Simulation summary

rev-vdW-DF2 run on ordered Ge0.5Sn0.5Te0.25S0.25Se0.5 (space group Cm, monoclinic) finished: mean first-shell distance at the Ge site = 2.777 Å